Within r2SCAN, Heusler Co2VSi is found to have a shear modulus of 110 GPa and an E of 287 GPa.

Within MS2, MnFe2Si [Fm-3m] (+1.2% shear strain between [110] and [001]) is found to have an electronic density of states near the Fermi level (within about 0.2 eV) of 0.818 states/eV per atom, an average Fermi velocity of 1.599 10⁵ m/s, a spin polarization ratio near the Fermi energy of 99.93 % and a maximum spin magnetic moment on a single atom of 2.332 μB.

Within HSE06, Na3CaCe2S6 [C2/m] is found to have a largest magnitude of the magnetisation integrated over one Ce-centred atomic sphere of 0.62 μB.

Within r2SCAN, Ru2CuAl3 [Cmmm] is found to have an electronic density of states at the Fermi level N(E_F) of 0.32 per eV per atom.

TlCoGaF6 [C2] was studied in r2SCAN+U, where its V_zz at the Ga nucleus equals 0.63 ×10²¹ V/m², its EFG asymmetry parameter η at the Ga site equals 0.70, its magnitude of e²qQ/h at the Ga site equals 2.62 MHz and its Ga NQR frequency ν_NQR (highest line) equals 1.41 MHz.

Within SevenNet-0 (machine-learned potential), CdLaSn [P6_3/mmc, no. 194] is found to have a G_Hill of 10.16 GPa, a Young's modulus (Voigt–Reuss–Hill average) of 28.32 GPa, an elastic stiffness c11 of 75.77 GPa, an elastic stiffness c12 of 54.39 GPa, an elastic stiffness c13 of 39.32 GPa and an elastic stiffness c33 of 38.32 GPa.

Within HSE06, a statistically disordered mixed crystal of GdCr0.5Ti0.5O3 [Pnma, no. 62] is found to have a calculated E_g of 1.9 eV.

Mg2PN3 [Cmce] was studied in r2SCAN, where its m_e* equals 0.43 mₑ.

C4H6O6Zn [P2_1/c, no. 14] was studied in r2SCAN+rVV10, where its rms vibrational amplitude of C in the a direction at 298 K equals 0.124 Å, its rms vibrational amplitude of C in the b direction at 298 K equals 0.119 Å, its rms vibrational amplitude of carbon in the c direction at 298 K equals 0.081 Å, its rms vibrational amplitude of O in the a direction at 298 K equals 0.144 Å, its rms vibrational amplitude of O in the b direction at 298 K equals 0.117 Å and its rms vibrational amplitude of oxygen in the c direction at 298 K equals 0.094 Å.

CsAg(NO3)2 [C2/m, no. 12] was studied in r2SCAN, where its oxygen 2p occupation number per atom equals 4.5 and its occupied O 2p band center relative to the valence band maximum equals -3.79 eV.

δ′-SrSiO3 [P2_1/c, no. 14] was studied in r2SCAN, where its rms vibrational amplitude of Sr in the a direction at 298 K equals 0.077 Å, its rms vibrational amplitude of Sr in the b direction at 298 K equals 0.093 Å, its rms vibrational amplitude of strontium in the c direction at 298 K equals 0.081 Å, its rms vibrational amplitude of Si in the a direction at 298 K equals 0.070 Å, its rms vibrational amplitude of Si in the b direction at 298 K equals 0.073 Å and its rms vibrational amplitude of silicon in the c direction at 298 K equals 0.070 Å.

RbTmO2 [R-3m] (at 300 K) was studied in r2SCAN, where its median mean free path (MFP) of heat-conducting phonons equals 21 nm, its thermal-conductivity-weighted median phonon group velocity equals 2.4 km s⁻¹ and its median lifetime of heat-carrying phonons equals 9.4 ps.

MgAs4 [P4_12_12, no. 92] was studied in r2SCAN, where its rms vibrational amplitude of magnesium in the c direction at 298 K equals 0.107 Å, its Mg RMS displacement ⊥ c at 298 K equals 0.130 Å, its rms vibrational amplitude of arsenic in the c direction at 298 K equals 0.094 Å and its As RMS displacement ⊥ c at 298 K equals 0.096 Å.

Within r2SCAN+rVV10, La8SiAs3Te4 [R-3m, no. 166] is found to have an absorptive part of the interband relative permittivity at 0.5 eV of 1.7, an absorptive part of the interband relative permittivity at 0.75 eV of 2.8, an absorptive part of the interband relative permittivity at 1 eV of 1.9, an absorptive part of the interband relative permittivity at 1.25 eV of 1.8, an absorptive part of the interband relative permittivity at 1.5 eV of 4.3 and an absorptive part of the interband relative permittivity at 2 eV of 3.4.

Within r2SCAN, ScIr7 [Fm-3m, no. 225] is found to have a free-carrier plasma energy without interband screening of 7.38 eV, a lowest-energy plasmon of 13.62 eV, a localised surface plasmon Q factor (−ε_1/ε_2) for 633 nm light of 0.53, a solar-weighted absorptance of an optically thick sample of 24 %, a visible light transmittance of a 10 nm film of 13 % and an avg. Im ε_inter for λ from 800 to 2500 nm of 74.

Within r2SCAN+rVV10, tetragonal Pt2Si(112) on top of distorted antiperovskite Ca3AsN(100) is found to have a shortest distance across the interface of 2.00 Å and a dipole potential step across the interface of 3.32 eV.